Computed values

When rhombohedral MgCoO₃ (space group R3̄) (double counting: following, kelvin: 600) is calculated with PBEsol+DMFT at 600 K, the magnetic-ion contribution to the states at the poorer edge of the DMFT gap (0 if there is no gap or a wide band sets it) is 78 %.